With DFT (r2SCAN), we obtain for orthorhombic As2 Ba1 Ni4 (Cmmm, no. 65) a total magnetic moment per formula unit of 0.00 μB. Calculations on Zr2Co12P7 (P-6) with DFT (r2SCAN) yield a total magnetic moment per formula unit of 7.36 μB.